| Formula | Theory | Remark | Hole barrier from the lower sheet into the upper [eV] |
|---|---|---|---|
| SiH/Sb2Te3 vdW heterojunction | r2SCAN+rVV10 with HSE06 band edges | this method failed a lab check: barrier for holes | 0.387 |
| PtTeSe/ZrS2 vdW heterojunction | r2SCAN+rVV10 with HSE06 band edges | this method failed a lab check: barrier for holes | -1.26 |
| ZrS2/PtTeS vdW heterojunction | r2SCAN+rVV10 with HSE06 band edges | this method failed a lab check: barrier for holes | 0.497 |
| PtS2/MoTeSe vdW heterojunction | r2SCAN+rVV10 with HSE06 band edges | this method failed a lab check: barrier for holes | 1.108 |
| Mg(OH)2/GeS vdW heterojunction | r2SCAN+rVV10 with HSE06 band edges | this method failed a lab check: barrier for holes | 0.300 |
| PtTeSe/GaSe vdW heterojunction | r2SCAN+rVV10 with HSE06 band edges | this method failed a lab check: barrier for holes | -0.740 |